NdAg2Ge2 (I4/mmm, tetragonal); DFT-r2SCAN; vib. free energy (50 K): 22 meV per atom; vib. free energy (100 K): 16 meV per atom; vib. free energy (200 K): -10 meV per atom; vib. free energy (298 K): -47 meV per atom; vib. free energy (600 K): -205 meV per atom; vib. free energy (1000 K): -475 meV per atom
Ba5(AsO4)3Cl (P63/m); DFT-r2SCAN; vib. free energy (50 K): 58 meV per atom; vib. free energy (100 K): 54 meV per atom; vib. free energy (200 K): 39 meV per atom; vib. free energy (298 K): 15 meV per atom; vib. free energy (600 K): -95 meV per atom; vib. free energy (1000 K): -297 meV per atom
Ba4Mn2O7 (Cmce); r2SCAN+U; vib. free energy (50 K): 48 meV per atom; vib. free energy (100 K): 46 meV per atom; vib. free energy (200 K): 32 meV per atom; vib. free energy (298 K): 10 meV per atom; vib. free energy (600 K): -98 meV per atom; vib. free energy (1000 K): -299 meV per atom
red copper oxide (Cu2O) (Pn-3m, cubic); DFT-r2SCAN; vib. free energy (50 K): 50 meV per atom; vib. free energy (100 K): 44 meV per atom; vib. free energy (200 K): 24 meV per atom; vib. free energy (298 K): -4 meV per atom; vib. free energy (600 K): -131 meV per atom; vib. free energy (1000 K): -355 meV per atom
ScSiSe3 (R-3, rhombohedral); r2SCAN+rVV10; vib. free energy (50 K): 37 meV per atom; vib. free energy (100 K): 33 meV per atom; vib. free energy (200 K): 15 meV per atom; vib. free energy (298 K): -13 meV per atom; vib. free energy (600 K): -141 meV per atom; vib. free energy (1000 K): -369 meV per atom
Fe2SeS (P4mm); r2SCAN+rVV10; vib. free energy (50 K): 37 meV per atom; vib. free energy (100 K): 33 meV per atom; vib. free energy (200 K): 17 meV per atom; vib. free energy (298 K): -10 meV per atom; vib. free energy (600 K): -134 meV per atom; vib. free energy (1000 K): -358 meV per atom
Ba2Zn2AsPO (Cm, monoclinic); DFT-r2SCAN; vib. free energy (50 K): 29 meV per atom; vib. free energy (100 K): 24 meV per atom; vib. free energy (200 K): 3 meV per atom; vib. free energy (298 K): -29 meV per atom; vib. free energy (600 K): -171 meV per atom; vib. free energy (1000 K): -418 meV per atom
Ca2MgSbAs (Cmc21, orthorhombic); r2SCAN+rVV10; vib. free energy (50 K): 29 meV per atom; vib. free energy (100 K): 25 meV per atom; vib. free energy (200 K): 6 meV per atom; vib. free energy (298 K): -25 meV per atom; vib. free energy (600 K): -163 meV per atom; vib. free energy (1000 K): -404 meV per atom